Task: estimate the DFT (PBE) result for WS3 [P4/nmm].
Answer: conventional cell volume (8 atoms) 264.2 Å³ and volume per atom 33.02 Å³

Task: estimate the DFT (PBEsol) result for SrLa2Mg3Pd6Hg3 [F222].
Answer: conventional cell volume 1272 Å³ and number of atoms in the cell 60

Q: What does r2SCAN meta-GGA give for Ni3Ga3SnGe2 [P3m1]?
A: The conventional cell volume is 140.8 Å³, the number of formula units Z is 1 and the volume per atom is 15.65 Å³.

Task: estimate the DFT-LDA result for CsPbBr3 [I4/mcm].
Answer: conventional cell volume (20 atoms) 738.6 Å³

Q: What does r2SCAN meta-GGA give for BaCN2 [R-3m]?
A: The conventional cell volume (hexagonal axes) is 245.2 Å³ and the number of atoms in the cell is 12.

Q: What does DFT (PBEsol) give for Ca2AuN [Cmcm]?
A: The conventional cell volume is 306.8 Å³ and the number of atoms in the cell is 16.

Q: What does r2SCAN+rVV10 give for TlMo3Te3 [P6_3/m]?
A: The conventional cell volume (14 atoms) is 361.3 Å³ and the volume per atom is 25.81 Å³.

Task: estimate the r2SCAN+D3(BJ) result for Ca2ICl3 [Cm].
Answer: conventional cell volume 759.3 Å³, number of formula units Z 4 and volume per atom 31.64 Å³

Task: estimate the r2SCAN meta-GGA result for Lu5Pd2Sb [I4/mcm].
Answer: conventional cell volume (32 atoms) 758.7 Å³ and volume per atom 23.71 Å³

Task: estimate the rVV10 result for Fe2Ta2Te5Se [Pm].
Answer: conventional cell volume 256.4 Å³ and number of formula units Z 1

Task: estimate the BLYP result for PbZn2CdSSe3 [Pmm2].
Answer: conventional cell volume 232.3 Å³ and number of atoms in the cell 8

Q: What does r2SCAN meta-GGA give for La2Y3Pd2 [C2/m]?
A: The conventional cell volume is 400.7 Å³ and the number of atoms in the cell is 14.